Computed values

| Compound | Symmetry | Method | Unit cell volume [Å³] | Number of formula units Z |
|---|---|---|---|---|
| Sn2GeSi | I-42d | PBEsol | 443.6 | 4 |